According to DFT (r2SCAN), Fe2PdPt8 [C2/m] has a modulus of the Fe atomic spin moment with SO coupling of 3.46 Bohr magnetons, a modulus of the Pd atomic spin moment with SO coupling of 0.22 Bohr magnetons, a modulus of the Pt atomic spin moment with SO coupling of 0.30 Bohr magnetons and a net spin magnetisation including spin-orbit coupling of 9.29 μB per formula unit. At the DFT (r2SCAN) level, YbCu2Si2 [I4/mmm] shows a ΔHf of -0.54 eV per atom. At the DFT (r2SCAN) level, TiFeCoAl [F-43m] shows a K/G of 1.38, a longitudinal sound velocity vL of 7.85 km/s, a transverse sound velocity of 4.76 km/s, a Debye sound velocity vD of 5.26 km/s, a characteristic Debye temperature Θ of 685 K and a minimum lattice contribution to the thermal conductivity of 1.9 W m-1 K-1. At the DFT (r2SCAN) level, the (111) surface of Ni3Ga [Pm-3m] (ending in Ni3Ga over Ni3Ga) shows a work function of 4.81 eV. According to DFT (r2SCAN), Ca4CuIn3 [P4/mmm] has a L* (CIELAB colour) of 80, a CIELAB red-green coordinate a* of 6, a CIE b* of 4 and a C* value in CIELAB color space of 7. According to DFT (r2SCAN), Sr2(CN2)ICl [Cm] has a number of electrons in occupied 3p states per Cl atom of 5.8 and a normalized first moment of the occupied Cl 3p projected density of states about the VBM of -1.86 eV. At the r2SCAN+U level, a random alloy of CaV0.875Zr0.125O3 [Pnma] shows a heat of mixing of 10.9 meV atom⁻¹, an interaction parameter Ω of 0.499 eV per shared site, a mass density of 4.33 g/cm^3 and a departure of the cell volume from Vegard's law (positive if larger) of 0.4 %. According to r2SCAN shifted to the HSE06 gap+SOC, lead sulphite [Pnma] has an optical absorption edge at 1 μm⁻¹ (direct transitions only) of 4.34 eV, a calculated energy difference ΔE (absorption onset minus band gap) of 0.00 eV, an optical absorption edge at 10 μm⁻¹ (direct transitions only) of 4.48 eV, a direct absorption coefficient at 589 nm of 0.00 per μm and a theoretical maximum power conversion efficiency of a 0.5 μm thick solar cell from direct absorption of 0.0 %. According to r2SCAN+U, Fe(H2PO4)3 [R-3c] has a number of electrons in occupied 3d states per Fe atom of 5.6, a normalized first moment of the occupied Fe 3d projected density of states about the VBM of -5.42 eV, a number of electrons in occupied 1s states per H atom of 0.3, a normalized first moment of the occupied H 1s projected density of states about the VBM of -7.09 eV, a number of electrons in occupied 3p states per P atom of 1.1 and a normalized first moment of the occupied P 3p projected density of states about the VBM of -5.28 eV. At the DFT (r2SCAN) level, Li2BeSiO4 [Pc] (at 600 K) shows a size of cubic forces relative to harmonic forces in per cent for classical thermal motion of 22, a percent 4-phonon contribution to τ⁻¹ of heat-carrying phonons of 8 and a coherence contribution to lattice thermal conductivity in percent of 8. At the GAM level, Ti4FeAl2O [P-3m1] (remark: doubtful: it relaxed to a cell whose proportions differ from the given one's by over 8%) shows an average volume per atom of 14.3 Å³ per atom. According to DFT (r2SCAN), Sr2GaNbO6 [Fm-3m] has a G of 102 GPa, a modulus of elasticity of 257 GPa, a Poisson ratio of 0.26, a mass density of 5.86 g/cm^3, a bulk modulus of 180 GPa and an elastic anisotropy (universal index) of 0.04. At the r2SCAN+rVV10 level, lithium aluminum amide [P21/c] shows a dE_g/dP of 150 meV/GPa, a calculated volume deformation potential of the band gap aV of -2.43 eV, a calculated V(∂Eg^dir/∂V) of -2.43 eV and a bulk modulus of 16.2 GPa. At the DFT (r2SCAN) level, Ho2RhIn8 [P4/mmm] shows a bulk modulus B0 of 72 GPa. According to r2SCAN+rVV10, Rb2K2ZnBi2 [R-3m] has a conduction-band effective mass parallel to the ab plane of 0.24 mₑ and an electron effective mass along c of 0.19 mₑ. According to SevenNet-l3i5 (machine-learned potential), a substitutional F impurity at the O site (FO) in BaAuO2 [P63/mmc] (site fraction 1/16) has a substitution energy E_sub of -2.46 eV.